We ran DFT (r2SCAN) on intermetallic Ti3Pt7 (C2/m) and found that its energy above hull is 16 meV/atom, its cohesive energy is 6.33 eV/atom, its states at Fermi level is 0.42 per eV per atom, its unenhanced Sommerfeld coefficient is 9.8 mJ/(mol K²), its density is 16.53 g/cm³ and its formation energy with spin-orbit coupling is -0.926 eV/atom. When titanium niobium sulfide (TiNbS4) (P2/m) is calculated with r2SCAN+rVV10, the energy above hull is 33 meV/atom, the cohesive energy is 5.34 eV/atom, the states at Fermi level is 0.38 per eV per atom, the unenhanced Sommerfeld coefficient is 5.34 mJ/(mol K²) and the density is 3.74 g/cm³. We ran DFT (r2SCAN) on Ra2PtCmO6 (Fm-3m) and found that its energy above hull is 0.0 meV/atom, its cohesive energy is 5.30 eV/atom, its states at Fermi level is 1.00 per eV per atom, its unenhanced Sommerfeld coefficient is 2.83 ×10⁻⁴ k_B/K per atom, its density is 10.59 g/cm³ and its net moment is 6 μB per formula unit. When nickel platinum selenide (Ni2PtSe4) (P-1) is calculated with DFT (r2SCAN), the energy above hull is 72 meV/atom, the cohesive energy is 3.91 eV/atom, the states at Fermi level is 0.53 per eV per atom, the unenhanced Sommerfeld coefficient is 8.75 mJ/(mol K²), the density is 8.14 g/cm³ and the formation energy with spin-orbit coupling is -0.317 eV/atom. When Mn2Rh5ZnB2 (P4/mbm) is calculated with DFT (r2SCAN), the energy above hull is 0.0 meV/atom, the cohesive energy is 5.29 eV/atom, the states at Fermi level is 0.32 per eV per atom, the unenhanced Sommerfeld coefficient is 7.5 mJ/(mol K²) and the density is 9.50 g/cm³. We ran r2SCAN+rVV10 on nickel rhodium telluride (Ni2RhTe6) (P-31m) and found that its energy above hull is 0.0 meV/atom, its cohesive energy is 3.73 eV/atom, its states at Fermi level is 0.40 per eV per atom, its unenhanced Sommerfeld coefficient is 8.37 mJ/(mol K²), its density is 7.84 g/cm³ and its formation energy with spin-orbit coupling is -0.319 eV/atom. When intermetallic LaRhSn2 (Cmcm) is calculated with DFT (r2SCAN), the energy above hull is 26 meV/atom, the cohesive energy is 4.79 eV/atom, the states at Fermi level is 0.35 per eV per atom, the unenhanced Sommerfeld coefficient is 3.24 mJ/(mol K²), the density is 8.36 g/cm³ and the formation energy with spin-orbit coupling is -0.817 eV/atom. When PdAu4Zn (C2/m) is calculated with DFT (r2SCAN), the energy above hull is 32 meV/atom, the cohesive energy is 3.39 eV/atom, the states at Fermi level is 0.24 per eV per atom, the unenhanced Sommerfeld coefficient is 3.42 mJ/(mol K²), the density is 16.16 g/cm³ and the formation energy with spin-orbit coupling is -0.183 eV/atom. We ran DFT (r2SCAN) on cobalt nickel arsenide (CoNi14As) (Amm2) and found that its energy above hull is 53 meV/atom, its cohesive energy is 4.54 eV/atom, its states at Fermi level is 1.07 per eV per atom, its unenhanced Sommerfeld coefficient is 40.5 mJ/(mol K²) and its density is 9.24 g/cm³. When Na6Au7Cd16 (Fm-3m) is calculated with DFT (r2SCAN), the energy above hull is 0.0 meV/atom, the cohesive energy is 1.90 eV/atom, the states at Fermi level is 0.35 per eV per atom, the unenhanced Sommerfeld coefficient is 23.8 mJ/(mol K²), the density is 8.68 g/cm³ and the formation energy with spin-orbit coupling is -0.262 eV/atom. We ran DFT (r2SCAN) on Sc6GeTe3Se2 (C2/m) and found that its energy above hull is 14 meV/atom, its cohesive energy is 4.79 eV/atom, its states at Fermi level is 0.50 per eV per atom, its unenhanced Sommerfeld coefficient is 14.2 mJ/(mol K²), its density is 5.31 g/cm³ and its formation energy with spin-orbit coupling is -1.460 eV/atom. We ran r2SCAN+rVV10 on strontium silver gold antimonide (Sr2Ag3AuSb4) (P-4m2) and found that its energy above hull is 68 meV/atom, its cohesive energy is 3.33 eV/atom, its states at Fermi level is 0.26 per eV per atom, its unenhanced Sommerfeld coefficient is 6.1 mJ/(mol K²), its density is 7.67 g/cm³ and its formation energy with spin-orbit coupling is -0.492 eV/atom.